First-principles data

r²SCAN + SOC run on HgTiO3 (R-3c) finished: ni(900 K) = 2.7e+15 cm^-3
HSE06 + SOC run on Cu2ZrTe2Se (C2/m) finished: ni(300 K) = 1.5e+14 cm^-3, ni(600 K) = 1.5e+17 cm^-3, ni(900 K) = 2e+18 cm^-3